Calculated properties

| compound | space group | system | functional | remark | result |
|---|---|---|---|---|---|
| hexagonal RaAlBO<sub>3</sub>F<sub>2</sub> | P6<sub>3</sub>/m, #176 | - | r2SCAN shifted to the HSE06 gap | - | E<sub>onset</sub> (direct absorption, α = 1/μm) 8.44 eV; computed energy difference ΔE (absorption onset minus band gap) 0.70 eV; E<sub>onset</sub> (direct absorption, α = 10/μm) 9.15 eV; linear absorption coefficient (direct transitions, 589 nm) 0.00 per μm; ideal solar cell efficiency for a 0.5 μm thick absorber with direct absorption only 0.0 % |
| orthorhombic CuNa<sub>2</sub>As | Cmcm, #63 | +2% uniaxial strain along [001] | GGA-PBEsol | without LO-TO splitting | highest Γ-point phonon frequency 296 cm^-1 |
| tetragonal Ir<sub>2</sub>Rh<sub>5</sub>Mn | I4/mmm, #139 | - | r²SCAN | - | ε<sub>2</sub>^inter(0.5 eV) 228; ε<sub>2</sub>^inter(0.75 eV) 153; ε<sub>2</sub>^inter(1 eV) 94; ε<sub>2</sub>^inter(1.25 eV) 61; ε<sub>2</sub>^inter(1.5 eV) 50; ε<sub>2</sub>^inter(2 eV) 37 |
| orthorhombic Be<sub>2</sub>CuNi<sub>2</sub>Y | Cmmm, #65 | - | GGA-PBEsol | - | crystallographic density D<sub>x</sub> 6.47 g/cm^3; energy relative to competing phases 24 meV atom⁻¹; total density of states (TDOS) at E<sub>F</sub> 0.47 per eV per atom |
| triclinic C<sub>13</sub>H<sub>20</sub>Br<sub>2</sub>O<sub>5</sub> | P1, #1 | - | r2SCAN+rVV10 | - | elastic constant C<sub>11</sub> 19.0 GPa; elastic constant C<sub>12</sub> 9.3 GPa; elastic constant C<sub>13</sub> 6.6 GPa; elastic constant C<sub>22</sub> 18.7 GPa; elastic constant C<sub>23</sub> 9.3 GPa; elastic constant C<sub>33</sub> 18.0 GPa |
| MgCuAu4Zn2 | R-3m | - | r²SCAN | - | position of the reflectivity dip 520 nm; minimum reflectance of the dip 60 % |
| tetragonal Nb<sub>2</sub>Sr<sub>2</sub>O<sub>5</sub> | I4/mmm, #139 | - | r²SCAN | - | enthalpy of formation -2.85 eV per atom |
| rhombohedral rhodium trifluoride | R-3c, #167 | positive charge carriers (holes) | HSE06 with spin–orbit coupling | - | Seebeck coefficient at 600 K and a carrier concentration of 1e+18 cm⁻³ 844 μV K⁻¹; Seebeck coefficient at 600 K and a carrier concentration of 1e+19 cm⁻³ 646 μV K⁻¹; Seebeck coefficient at 600 K and a carrier concentration of 1e+20 cm⁻³ 449 μV K⁻¹; Seebeck coefficient at 600 K and a carrier concentration of 1e+21 cm⁻³ 257 μV K⁻¹ |
| K2AgGa3F12 | R-3m | - | r²SCAN | - | E<sub>g</sub> (r2SCAN, no SOC) 3.47 eV |
| amorphous Fe69P17Ti14 | - | - | r²SCAN | a learned potential made the glass; some cells are partly ordered | phonon heat capacity C<sub>v</sub>(500 K) in the harmonic approximation 0.476 J/g·K; phonon heat capacity C<sub>v</sub>(600 K) in the harmonic approximation 0.481 J/g·K |
| rhombohedral SnLiS<sub>2</sub> | R-3m, #166 | - | r²SCAN | metallic, and in good metals electrons carry most of the heat | Pugh's ratio B/G 1.60; speed of longitudinal sound waves 4.79 km s⁻¹; speed of sound (transverse waves) 2.80 km s⁻¹; average acoustic velocity 3.10 km s⁻¹; Debye temperature θ<sub>D</sub> 343 K; κ<sub>ph</sub>,min 0.80 W/m·K |
| TlI | Cmcm | (010) surface, ending in Tl over I | r2SCAN+rVV10 | - | surface formation energy 0.20 J/m² |
| monoclinic Ga<sub>4</sub>InAgTe<sub>8</sub> | C2, #5 | positive charge carriers (holes) | r2SCAN with spin–orbit coupling | The undoped crystal's own electrons and holes change the coefficient by 10 μV/K or more up to 10¹⁸ per cm³ at 600 K and up to 10¹⁹ at 900 K, and the second set's often at heavier doping and lower temperature too. Those values, of which some even have their sign reversed, hang on the gap, and on giving electrons and holes the same relaxation time. r2SCAN usually makes a gap too narrow. HSE06 gives these bands a gap of 0.75 eV | maximum S²σ/τ at 300 K 6.7 ×10¹⁰ W/(m K² s); maximum S²σ/τ at 600 K 17 ×10¹⁰ W/(m K² s); maximum S²σ/τ at 900 K 24 ×10¹⁰ W/(m K² s) |
| hexagonal In<sub>3</sub>AuPtSc<sub>3</sub> | P-6, #174 | - | r²SCAN | - | reflectance (λ = 450 nm) 48 %; reflectance (λ = 550 nm) 54 %; reflectance (λ = 633 nm) 58 %; reflectance (λ = 650 nm) 60 % |
| monoclinic FeMnCuTe<sub>3</sub> | P2<sub>1</sub>/m, #11 | - | r2SCAN+rVV10 | - | DOS(E<sub>F</sub>) (with SOC) 0.35 per eV per atom |
| triclinic Mn<sub>8</sub>Sb<sub>16</sub>O<sub>33</sub> | P1, #1 | - | r2SCAN+U | - | enthalpy of formation -1.65 eV per atom |
| triclinic C<sub>10</sub>H<sub>32</sub>CoN<sub>6</sub>O<sub>16</sub>S<sub>2</sub> | P-1, #2 | - | r2SCAN+U+rVV10 | - | N 2p electron count per atom (filled states) 3.6; normalized first moment of the occupied N 2p projected density of states about the VBM -5.36 eV; H 1s electron count per atom (filled states) 0.5; normalized first moment of the occupied H 1s projected density of states about the VBM -6.96 eV; Co 3d electron count per atom (filled states) 7.2; normalized first moment of the occupied Co 3d projected density of states about the VBM -2.00 eV |
| orthorhombic TcGd<sub>3</sub>O<sub>7</sub> | Amm2, #38 | - | r²SCAN | the magnetic order is undecided | magnetic moment per atom 0.00 μ_B/atom |
| tetragonal WSi2 | I4/mmm | - | r²SCAN | - | energy width ΔE of the transparent range above the lowest plasmon resonance 0.47 eV; hyperbolic bandwidth 0.00 eV; C* (CIE L*C*h) 6; lightness in CIE L*a*b* colour space 74; a* value 0.00; color coordinate b* -6 |
| Zr2SiN4 | P21/c | - | r²SCAN | - | magnetic moment per atom 0.00 μ_B/atom |
| monoclinic FeMgCa<sub>2</sub>O<sub>6</sub> | C2/m, #12 | - | r2SCAN+U | - | crystallographic density D<sub>x</sub> 3.92 g/cm^3 |
| Li2AgSn2 | I41/amd | - | r²SCAN | - | unscreened plasma frequency 4.5 eV; v<sub>F</sub>,rms 0.84 ×10⁶ m/s; ħω_ln 13 meV; λ-weighted rms phonon frequency √⟨ω²⟩ 19 meV; product λ⟨ω²⟩ of electron-phonon coupling strength and mean-square phonon energy 110 meV²; median phonon energy weighted by α²F(ω)/ω 16 meV |
| orthorhombic Ga<sub>3</sub>IrBa<sub>4</sub> | Pmm2, #25 | - | r²SCAN | - | free-carrier plasma energy without interband screening 2.04 eV; minimum unscreened plasma energy over polarizations 1.33 eV; lowest bulk plasmon energy 9.53 eV; percentage of solar radiation absorbed by an opaque slab 51 %; luminous transmittance T<sub>lum</sub> for a 10 nm thin film 33 %; bandwidth of hyperbolic dispersion 0.00 eV |
| Pnma LaRhO<sub>3</sub>(001)/Fm-3m PbTe(110) interface | - | - | r2SCAN+rVV10 with HSE06 band edges | - | barrier height for holes going from LaRhO<sub>3</sub> to PbTe -1.17 eV |